First-principles data

[r2SCAN] Ca1 In4 La2 Sr1 [R-3m, No. 166]: elastic modulus c11 = 84.3 GPa, elastic modulus c12 = 26.8 GPa, elastic modulus c13 = 18.1 GPa, elastic modulus c33 = 90.0 GPa, elastic modulus c44 = 19.2 GPa, elastic modulus c14 = -13.1 GPa
[r2SCAN] Au1 In1 Pt6 [P4/mmm, No. 123]: elastic modulus c11 = 274 GPa, elastic modulus c12 = 210 GPa, elastic modulus c13 = 202 GPa, elastic modulus c33 = 282 GPa, elastic modulus c44 = 53.2 GPa, elastic modulus c66 = 73.7 GPa
[r2SCAN] As1 S3 Ta3 [P63/m, No. 176]: elastic modulus c11 = 155 GPa, elastic modulus c12 = 51.7 GPa, elastic modulus c13 = 89.8 GPa, elastic modulus c33 = 195 GPa, elastic modulus c44 = 76.7 GPa
[r2SCAN] Au3Sn2Ge2 [C2/m]: elastic modulus c46 = -5.0 GPa
[r²SCAN+rVV10] TaTeCl9 [P-1]: elastic modulus c45 = 1.1 GPa, elastic modulus c46 = -0.3 GPa, elastic modulus c56 = -0.3 GPa
[r2SCAN] Sr3Ga4Al7 [C2/m]: elastic modulus c11 = 113 GPa, elastic modulus c12 = 27.8 GPa, elastic modulus c13 = 29.4 GPa, elastic modulus c22 = 103 GPa, elastic modulus c23 = 44.9 GPa, elastic modulus c33 = 95.0 GPa
[r2SCAN] Ag1 In3 Y1 [I4mm, No. 107]: elastic modulus c11 = 97.4 GPa, elastic modulus c12 = 58.3 GPa, elastic modulus c13 = 45.7 GPa, elastic modulus c33 = 131 GPa, elastic modulus c44 = 26.9 GPa, elastic modulus c66 = 32.4 GPa
[r2SCAN] Ge1 Pt1 V1 [P21/m, No. 11]: elastic modulus c11 = 237 GPa, elastic modulus c12 = 147 GPa, elastic modulus c13 = 117 GPa, elastic modulus c22 = 197 GPa, elastic modulus c23 = 132 GPa, elastic modulus c33 = 309 GPa